Task: estimate the r2SCAN meta-GGA result for AgReF6 (#148).
Answer: B0 15 GPa

Q: What does DFT (PBEsol) give for KLi2Sb (#166) (remark: without LO-TO splitting)?
A: The highest optical phonon frequency at Γ is 385 cm-1.

Task: estimate the r2SCAN meta-GGA result for Y2RuAl4Ge2 (#139).
Answer: unscreened free-electron (Drude) plasma energy 3.39 eV, minimum principal-axis bare plasma energy ħω_p,min 2.77 eV, lowest plasmon energy 15.91 eV, fraction of incident sunlight absorbed by an opaque specimen 50 %, VLT (10 nm film) 33 % and width of the hyperbolic region 0.00 eV

Task: estimate the HSE06 hybrid DFT result for ordered RbNaSe0.5Te0.5 (#99) (in the unit cell of Cs2Na2SeTe).
Answer: average nearest-neighbour interatomic distance 3.301 Å and mean distance d_avg of the 9 nearest atoms from the Rb site 3.846 Å